{"compound": "6H-perovskite Ba3MgSb2O9", "system": "Si_Sb center, at the allowed chemical potentials that minimize its formation energy", "method": "r2SCAN with HSE06 band edges", "remark": "further charges may be stable", "defect formation energy of the 0 charge state for E_F at the valence band edge [eV]": 2.06, "defect formation energy of the -1 charge state for E_F at the valence band edge [eV]": 3.93}
{"compound": "Mg1 Pd14 Pt1", "space_group": "P4/mmm", "method": "DFT-r2SCAN", "formation energy from the elements [eV atom⁻¹]": -0.14}